First-principles data

orthorhombic Na3 Nb1 O4 in #31
functional: r²SCAN
ρ_calc: 2.99 g cm⁻³
energy above the convex hull of competing phases: 45 meV/atom
E_coh: 5.02 eV atom⁻¹
lab value: Na3 Nb1 O4 (monoclinic, C2/m): density 3.84 g/cm³

rhombohedral Ag1 Fe1 S2 in #160
functional: r²SCAN
ρ_calc: 4.52 g cm⁻³
energy above the convex hull of competing phases: 118 meV/atom
E_coh: 3.69 eV atom⁻¹
lab value: Ag1 Fe1 S2 (chalcopyrite, I-42d): density 4.53 g/cm³

O3-NaRhO₂ in #166
functional: r2SCAN+rVV10
ρ_calc: 6.18 g cm⁻³
energy above the convex hull of competing phases: -83 meV/atom
E_coh: 4.55 eV atom⁻¹

triclinic O15 P3 Re1 Si2 in #2
functional: r2SCAN+rVV10
ρ_calc: 3.48 g cm⁻³
energy above the convex hull of competing phases: 4 meV/atom
E_coh: 5.78 eV atom⁻¹

trigonal Bi2 Li2 Y1 in #164
functional: r2SCAN+rVV10
ρ_calc: 6.47 g cm⁻³
energy above the convex hull of competing phases: 107 meV/atom
E_coh: 3.23 eV atom⁻¹
DOS(EF): 0.39 per eV per atom

monoclinic Cl6 Fe1 Nb1 in #5
functional: r2SCAN+U
ρ_calc: 2.82 g cm⁻³
energy above the convex hull of competing phases: 31 meV/atom

triclinic Ba2 Cs2 O11 Sr2 W2 in #1
functional: PBEsol
ρ_calc: 6.51 g cm⁻³

Mn3Fe8SiS16 in P-4m2
functional: r²SCAN
ρ_calc: 3.77 g cm⁻³
energy above the convex hull of competing phases: 69 meV/atom
E_coh: 4.16 eV atom⁻¹
DOS(EF): 0.42 per eV per atom

rhombohedral Ga1 O2 Rb1 in #166
functional: r²SCAN
ρ_calc: 5.95 g cm⁻³
energy above the convex hull of competing phases: 245 meV/atom
E_coh: 4.09 eV atom⁻¹

rhombohedral Cl3 F3 Mn2 Na2 in #155
functional: r2SCAN+U
ρ_calc: 2.93 g cm⁻³
energy above the convex hull of competing phases: 41 meV/atom

NbMnH in P4/nmm
functional: r²SCAN
ρ_calc: 6.83 g cm⁻³
energy above the convex hull of competing phases: 97 meV/atom
E_coh: 4.09 eV atom⁻¹
DOS(EF): 0.36 per eV per atom

tetragonal I2 Pd2 Se1 in #119
functional: r2SCAN+rVV10
ρ_calc: 6.43 g cm⁻³
energy above the convex hull of competing phases: 71 meV/atom
E_coh: 3.14 eV atom⁻¹

orthorhombic Ni1 P2 Ta1 in #62
functional: r²SCAN
ρ_calc: 9.18 g cm⁻³
energy above the convex hull of competing phases: 8 meV/atom
E_coh: 5.59 eV atom⁻¹
DOS(EF): 0.26 per eV per atom

tetragonal Ga1 Li1 O4 Tl4 in #82
functional: r²SCAN
ρ_calc: 8.39 g cm⁻³
energy above the convex hull of competing phases: 112 meV/atom
E_coh: 3.58 eV atom⁻¹

orthorhombic As1 O3 Tl1 in #57
functional: PBE
ρ_calc: 5.86 g cm⁻³
energy above the convex hull of competing phases: 36 meV/atom
E_coh: 3.95 eV atom⁻¹

CrB-type ZrSi
functional: PBE
ρ_calc: 5.59 g cm⁻³
energy above the convex hull of competing phases: -93 meV/atom
E_coh: 6.32 eV atom⁻¹
DOS(EF): 0.26 per eV per atom
lab value: ZrSi (phase not stated): density 5.56 g/cm³ (X-ray)

tetragonal Ba1 Pb3 Se4 in #139
functional: r2SCAN+rVV10
ρ_calc: 7.24 g cm⁻³
energy above the convex hull of competing phases: 19 meV/atom
E_coh: 3.86 eV atom⁻¹

rhombohedral Cs1 In1 O2 in #166
functional: r2SCAN+rVV10
ρ_calc: 6.94 g cm⁻³
energy above the convex hull of competing phases: 23 meV/atom
E_coh: 4.00 eV atom⁻¹

tetragonal Al1 In1 S2 in #140
functional: r2SCAN+rVV10
ρ_calc: 3.76 g cm⁻³
energy above the convex hull of competing phases: 80 meV/atom
E_coh: 4.07 eV atom⁻¹

tetragonal F4 Fe1 Tl1 in #127
functional: r2SCAN+U+rVV10
ρ_calc: 6.21 g cm⁻³
energy above the convex hull of competing phases: 15 meV/atom

KLiTl2O4 in I-42m
functional: r²SCAN
ρ_calc: 6.54 g cm⁻³

cubic B1 Eu1 Pd3 in #221
functional: r²SCAN
ρ_calc: 9.81 g cm⁻³
E_coh: 4.65 eV atom⁻¹
DOS(EF): 1.06 per eV per atom

orthorhombic In1 Na1 Sn2 in #19
functional: r²SCAN
ρ_calc: 5.19 g cm⁻³
energy above the convex hull of competing phases: -60 meV/atom
E_coh: 2.71 eV atom⁻¹

K3Fe2S4 in P21/m
functional: r²SCAN
ρ_calc: 2.58 g cm⁻³
energy above the convex hull of competing phases: 53 meV/atom
E_coh: 3.71 eV atom⁻¹